DFT results

In$_5$CaO$_8$ (#216), neutral vacancy on the Ca sublattice, 56-atom supercell / DFT (r2SCAN) / average DOS within approximately ±0.4 eV of the Fermi level: 0.040 states/eV per atom